First-principles data

Q: What does PBEsol+DMFT give for RuRh₂Co [P4/mmm]?
A: The electronic heat capacity coefficient γ is 25.216 mJ/(mol K²).

Q: What does PBEsol+DMFT give for La₂Rh₂Bi [P4/mbm]?
A: The electronic heat capacity coefficient γ is 9.060 mJ/(mol K²).

Q: What does r²SCAN give for Pt₅SiBi [P4/mmm]?
A: The energy above hull is 72 meV/atom, the cohesive energy is 5.40 eV/atom, the states at Fermi level is 0.50 per eV per atom, the unenhanced Sommerfeld coefficient is 8.19 mJ/(mol K²), the density is 17.16 g/cm³ and the formation energy with spin-orbit coupling is -0.262 eV/atom.

Task: estimate the PBEsol+DMFT result for TiPdSi(010) [Pnma] (3.7 Å film).
Answer: electronic heat capacity coefficient γ 10.929 mJ/(mol K²)

Task: estimate the r²SCAN result for Ca₂Pt₂Si₃ [Cmcm].
Answer: energy above hull 102 meV/atom, cohesive energy 5.07 eV/atom, states at Fermi level 0.26 per eV per atom, unenhanced Sommerfeld coefficient 4.27 mJ/(mol K²), density 7.18 g/cm³ and formation energy with spin-orbit coupling -0.840 eV/atom

Task: estimate the r²SCAN result for Cr₃Ga [Pm-3n].
Answer: isochoric heat capacity (50 K) 19.2 J/(mol K), isochoric heat capacity (100 K) 57.6 J/(mol K), isochoric heat capacity (200 K) 85.6 J/(mol K), isochoric heat capacity (298 K) 93.2 J/(mol K), isochoric heat capacity (600 K) 98.0 J/(mol K) and isochoric heat capacity (1000 K) 99.2 J/(mol K)

Q: What does r²SCAN+rVV10 give for GaSn₄Se₆ [Cc]?
A: The energy above hull is 109 meV/atom, the cohesive energy is 3.43 eV/atom, the states at Fermi level is 0.14 per eV per atom, the unenhanced Sommerfeld coefficient is 3.5 mJ/(mol K²), the density is 5.21 g/cm³ and the formation energy with spin-orbit coupling is -0.409 eV/atom.

Q: What does r²SCAN give for BaAl₂ [P6/mmm]?
A: The energy above hull is 33 meV/atom, the cohesive energy is 3.34 eV/atom, the states at Fermi level is 0.60 per eV per atom, the unenhanced Sommerfeld coefficient is 4.29 mJ/(mol K²) and the density is 3.34 g/cm³.

Q: What does r²SCAN+rVV10 give for a-Al₁₆.₂Mg₁₀.₇Hf₇.₁Si₅.₅O₆₀.₄ (remark: a learned potential made the glass)?
A: The vibrational entropy at 300 K is 1.88 k_B per atom and the zero-point energy is 84.4 meV/atom.

Task: estimate the r²SCAN result for CrNi₅Pt₆ [Immm].
Answer: energy above hull 10 meV/atom, cohesive energy 5.25 eV/atom, states at Fermi level 1.02 per eV per atom, unenhanced Sommerfeld coefficient 28.9 mJ/(mol K²), density 15.77 g/cm³ and formation energy with spin-orbit coupling -0.177 eV/atom

Q: What does r²SCAN give for Co₃Rh₂Pt₂ [C2/m]?
A: The energy above hull is 38 meV/atom, the cohesive energy is 5.26 eV/atom, the states at Fermi level is 0.94 per eV per atom, the unenhanced Sommerfeld coefficient is 15.61 mJ/(mol K²), the density is 13.89 g/cm³ and the formation energy with spin-orbit coupling is -0.051 eV/atom.

In experiments on ZrNi5 (F-43m), the Sommerfeld coefficient is 34.5 mJ/(mol K²) (AuBe5 type).
Task: estimate the PBEsol+DMFT at 600 K with a fixed double counting result for AuBe5-type ZrNi₅ [F-43m].
Answer: magnetic ions' share of the states at the poorer edge of the gap by DMFT, taken as 0 if there is no gap or a wide band sets it 0.00 % and electronic heat capacity coefficient by DMFT 32.4 mJ/(mol K²)

Task: estimate the r²SCAN+U result for Ce₆AmO₁₂ [R-3].
Answer: states at Fermi level 1.16 per eV per atom, unenhanced Sommerfeld coefficient 51.9 mJ/(mol K²), density 7.18 g/cm³ and states at Fermi level with spin-orbit coupling 1.17 per eV per atom

Task: estimate the r²SCAN result for FePdPt [C2/c].
Answer: energy above hull 31 meV/atom, cohesive energy 5.04 eV/atom, states at Fermi level 0.52 per eV per atom, unenhanced Sommerfeld coefficient 3.69 mJ/(mol K²), density 13.81 g/cm³ and formation energy with spin-orbit coupling -0.215 eV/atom

Task: estimate the r²SCAN result for HfCo₈Zn₃ [P3m1].
Answer: energy above hull 83 meV/atom, cohesive energy 4.08 eV/atom, states at Fermi level 0.83 per eV per atom, unenhanced Sommerfeld coefficient 23.5 mJ/(mol K²), density 9.38 g/cm³ and formation energy with spin-orbit coupling -0.032 eV/atom

Task: estimate the PBEsol+DMFT result for Ti2ZnPb [P4/mmm].
Answer: electronic heat capacity coefficient γ 10.996 mJ/(mol K²)